DFT results

| Crystal | Symmetry | Theory | Remark | Result | experiment |
|---|---|---|---|---|---|
| BeZnS2 | P-4m2 | PBEsol on HSE06 bands with spin–orbit coupling | doubtful | μh in the basal plane at 300 K 86.62 cm²/Vs; hole mobility μh along [001] at 300 K 90.44 cm²/Vs; hole mobility along the stress direction at 300 K 86.62 cm²/Vs; average hole mobility perpendicular to the stress at 300 K 88.53 cm²/Vs | - |
| BeZnSeTe | P3m1 | PBEsol on HSE06 bands with spin–orbit coupling | - | μh in the basal plane at 300 K 277.8 cm²/Vs; hole mobility μh along [001] at 300 K 91.48 cm²/Vs; average hole mobility in the strained plane at 300 K 277.8 cm²/Vs; hole drift mobility perpendicular to the plane of strain (T = 300 K) 91.48 cm²/Vs | - |
| ordered ZnS0.5Te0.5 | R3m | PBEsol on HSE06 bands with spin–orbit coupling | - | μh in the basal plane at 300 K 255.5 cm²/Vs; hole mobility μh along [001] at 300 K 38.78 cm²/Vs; average hole mobility in the strained plane at 300 K 255.5 cm²/Vs; hole drift mobility perpendicular to the plane of strain (T = 300 K) 38.78 cm²/Vs | - |
| ordered Ga0.5Al0.5N | R3m | PBEsol on HSE06 bands with spin–orbit coupling | - | μh in the basal plane at 300 K 83.22 cm²/Vs; hole mobility μh along [001] at 300 K 16.11 cm²/Vs; hole mobility along the stress direction at 300 K 83.22 cm²/Vs; average hole mobility perpendicular to the stress at 300 K 49.67 cm²/Vs | Ga0.5Al0.5N (alloy, wurtzite, P63mc): hole mobility = 2.7 cm²/(V s) (film, 2.2e+17 carriers per cm³, p-type, Mg-doped, on AlN/sapphire template) |